First-principles data

## Be₄Se₃S in P4̄m2
r2SCAN+rVV10 results
Debye-averaged speed of sound: 4.33 km/s
highest acoustic velocity v_max over all propagation directions: 6.92 km/s
min. single-crystal sound speed (all directions): 3.33 km/s
characteristic acoustic impedance of the polycrystalline material: 25.3 MRayl
κ_min (Cahill, 300 K): 1.06 W/m·K